DFT results

## monoclinic lithium nickel cobalt oxide Li2NiCoO4 (P2/m, monoclinic)
r2SCANh results
volume of the conventional unit cell: 64.40 Å³
number of atoms in the cell: 8

## tetragonal BaCuSeF (P4/nmm, tetragonal)
WC results
volume of the conventional unit cell (8 atoms): 156.6 Å³

## In4Sb3As (P-43m)
r2SCAN+rVV10 results
volume of the conventional unit cell (8 atoms): 263.8 Å³

## tetragonal silver bismuth oxide Ag3BiO4 (I-42m, tetragonal)
r2SCAN+rVV10 results
volume of the conventional unit cell: 271.2 Å³
number of atoms in the cell: 16

## monoclinic Mg2SnPbS2Se2 (Cm, monoclinic)
PBEsol results
volume of the conventional unit cell (16 atoms): 360.2 Å³

## SrCoAsO2 (P4/mmm)
PBEsol results
volume of the conventional unit cell: 72.84 Å³
number of atoms in the cell: 5

## rhombohedral manganese vanadium chloride Mn3VCl8 (R-3m, rhombohedral)
r2SCAN+U+rVV10 results
volume of the conventional unit cell (hexagonal axes, 36 atoms): 811.1 Å³

## TlAl3Te5 (R3m)
r2SCAN results
volume of the conventional unit cell (hexagonal axes, 27 atoms): 921.8 Å³